Simulation summary

| crystal | functional | gain of a spin spiral over the lowest collinear order [meV per magnetic atom] | twist of the spin spiral [° per nm] | angle from collinear of the spiral's nearest spins that turn [°] | share of a twist's cost that competing couplings take away [%] |
|---|---|---|---|---|---|
| L10 manganese aluminum | r2SCAN | 0.0 | 0 | 0.00 | 50 |